DFT results

La3BiAs2 [Immm]
functional: rev-vdW-DF2
cell volume V (12 atoms): 383.2 Å³

WNb [Cmmm]
functional: PET-MAD-S 1.6 (machine-learned potential)
unit cell volume: 67.68 Å³
number of formula units Z: 2